1. CsPtF$_6$ in R$\bar{3}$m: DFT-r2SCAN atomic volume 18.5 Å3/atom
2. C40 TaSi$_2$ in P6$_2$22: DFT-r2SCAN rms Fermi velocity 4.91 10⁵ m/s
3. La$_4$Ac$_2$B$_2$N$_7$ in C2/m: DFT-PBEsol spin polarization of the current (negative for minority spin) 0.0 %, plasma frequency anisotropy ω$_p$,max/ω$_p$,mid 2.0
4. HfTi4N5 in I4/m: DFT-PBE density of states N(E) averaged over approximately E$_F$ ± 0.4 eV 0.438 states/eV per atom
5. MgO, external pressure of 1.5 GPa: r2SCAN+D4 hole effective mass (harmonic mean over directions) 0.896 m_e
6. KFe$_2$S$_2$ in I4/mmm: DFT-r2SCAN formation enthalpy -0.82 eV atom⁻¹
7. Ni$_7$Ag in Fm$\bar{3}$m: SevenNet-l3i5 (machine-learned potential) Hill shear modulus 68.25 GPa, Young's modulus (Voigt–Reuss–Hill average) 184.0 GPa, second-order elastic constant C$_{11}$ 254.1 GPa, second-order elastic constant C$_{12}$ 176.1 GPa, second-order elastic constant C$_{44}$ 99.28 GPa, Hill-averaged Poisson ratio 0.348
8. Ag, (111)-oriented surface, film 4.8 angstroms in thickness: PET-OMat-S (machine-learned potential) specific surface energy 0.70 J m⁻²; vs observed: Ag (Fm-3m): mean surface energy = 1.12 J/m² (polycrystal)